Crystal; Symmetry; Method; Remark; Result
orthorhombic VK₂Cl₃F; Immm, #71; r²SCAN; not the ground state; "volume of the conventional unit cell 327.7 Å³; number of formula units Z 2"
211 MAX phase AlNb₂C; -; HSE06; -; "unit-cell volume (8 atoms) 115.3 Å³; volume per atom 14.41 Å³"
cubic Y₃Si; Pm3̄m, #221; OFR2; -; unit cell volume (4 atoms) 98.37 Å³
monoclinic GaAgB₄C₄; P2/m, #10; PET-OMat-S (machine-learned potential); -; "cell volume 105.6 Å³; number of atoms in the cell 10; volume per atom 10.56 Å³"
tetragonal AlZn₂CuS₄; I4̄, #82; PBE; -; unit cell volume (16 atoms) 311.4 Å³
triclinic Li₂HPS₄; P1, #1; GAM; -; "volume of the unit cell 158.6 Å³; number of formula units Z 1; volume per atom 19.82 Å³"
monoclinic AlSbBr₆; C2/m, #12; r2SCAN+D4; -; "unit cell volume 1129 Å³; number of formula units Z 4; volume per atom 35.27 Å³"
L12 Ni₃Fe; Pm3̄m, #221; PBEsol; -; "volume of the conventional unit cell 42.40 Å³; number of formula units Z 1"
LaZr8; I4/mmm; r²SCAN; -; "cell volume 437.7 Å³; number of atoms in the cell 18"
tetragonal TiLi₂GeO₅; P4/nmm, #129; PBEsol; -; "volume of the conventional unit cell 193.0 Å³; number of formula units Z 2"
LaYSi; I4/mmm; PBEsol; -; "cell volume V (Z = 4) 321.2 Å³; volume per atom 26.77 Å³"
HfAuAl; F-43m; rev-vdW-DF2; -; volume of the conventional unit cell (Z = 4) 244.2 Å³
Cd3HgTe4; Pmm2; r2SCAN+rVV10; -; "unit-cell volume 277.1 Å³; number of atoms in the cell 8"
rhombohedral Pt₂PdFe; R3m, #160; r²SCAN; -; cell volume (hexagonal axes, 12 atoms) 175.2 Å³
WMo5C6; P-6m2; r²SCAN; -; "cell volume V 124.2 Å³; number of formula units Z 1; volume per atom 10.35 Å³"
trigonal In₂B₂N₃P; P3m1, #156; PET-OMat-S (machine-learned potential); -; "unit-cell volume 100.1 Å³; number of formula units Z 1; volume per atom 12.51 Å³"
hexagonal silicon(IV) oxide (SiO₂); P6₃22, #182; Vashishta (force field); -; "unit cell volume 181.8 Å³; number of atoms in the cell 12"
monoclinic CaSr₅SeTe₅; Cm, #8; PET-MAD-S 1.6+D3(BJ) (machine-learned potential); -; "unit cell volume 835.7 Å³; number of formula units Z 2"
orthorhombic MoHfTi₂Si₄; Pmm2, #25; PET-OMat-S (machine-learned potential); -; "cell volume (8 atoms) 124.5 Å³; volume per atom 15.56 Å³"
TiZrTaV; Pmm2; PBE; -; "unit cell volume 71.40 Å³; number of formula units Z 1"
cubic PtAg₇; Fm3̄m, #225; r²SCAN; -; unit cell volume (Z = 4) 540.7 Å³
cubic MnKH₃; Pm3̄m, #221; PBEsol; -; unit cell volume (5 atoms) 58.49 Å³
orthorhombic Ru₃VZr₂Si₃; Amm2, #38; LDA; doubtful; unit cell volume (18 atoms) 262.6 Å³
hexagonal ordered Ta₀.₅Nb₀.₅C; P6̄m2, #187; MACE-MPA-0 (machine-learned potential); -; cell volume V (4 atoms) 52.24 Å³
rhombohedral Hf₂CS; R3m, #160; r²SCAN; -; "conventional cell volume (hexagonal axes) 178.1 Å³; number of atoms in the cell 12"
cubic gallium(III) antimonide; -; r2SCAN+rVV10, at 300 K with vibrations; -; unit cell volume (Z = 4) 229.0 Å³
FeCo3Mn4; Im-3m; r²SCAN; doubtful; "cell volume V 188.2 Å³; number of atoms in the cell 16"
Te2AsPCl2; Cm; rVV10; -; unit-cell volume (Z = 4) 639.6 Å³
RbGeBr2F; P21/m; r2SCAN+rVV10; -; "unit cell volume 330.3 Å³; number of atoms in the cell 10"
tetragonal Pd₈Co; I4/mmm, #139; r²SCAN; -; cell volume V (18 atoms) 263.3 Å³
monoclinic Ag₄Ca₃Si₃; Cm, #8; r²SCAN; -; "unit cell volume 1623 Å³; number of formula units Z 8"
Mg3AuAl2; Pmma; PBEsol; -; cell volume (12 atoms) 219.7 Å³